Computed values

Calculations on Ta5C3As2 (#166) (lattice fixed to that of Ta5C3P2) with WC yield a density of states within about 0.2 eV of the Fermi level of 0.387 states/eV per atom.
With PBEsol, we obtain for V6NiPt (#200) (lattice fixed to that of Ta6NiPt) a density of states within about 0.2 eV of the Fermi level of 1.785 states/eV per atom.
With OFR2, we obtain for Sc2SbTe (#59) a density of states within about 0.2 eV of the Fermi level of 0.490 states/eV per atom.
With r²SCAN, we obtain for TaGeAs (#129) a density of states within about 0.2 eV of the Fermi level of 0.240 states/eV per atom.
Calculations on ScAgGa (P-62m) with PBEsol yield a density of states within about 0.2 eV of the Fermi level of 0.459 states/eV per atom.
With AM05, we obtain for Hf5Os4Co (#123) ((001) biaxial strain, ε_∥ = +3%, ε_⊥ = 0) (remark: doubtful) a density of states within about 0.2 eV of the Fermi level of 0.353 states/eV per atom.
With r²SCAN, we obtain for LaRu (#221) (lattice fixed to that of YRu) a density of states within about 0.2 eV of the Fermi level of 0.660 states/eV per atom, a mean Fermi velocity of 6.313 10⁵ m/s, a Drude plasma energy (mean over directions) of 6.266 eV and a resistivity times mean free path, ρλ (mean over directions) of 8.590 10⁻¹⁶ Ω m².
With PBEsol, we obtain for the (11-20) surface of MgLaPd4In2 (R-3m) (11.3 Å film) a density of states within about 0.2 eV of the Fermi level of 0.513 states/eV per atom.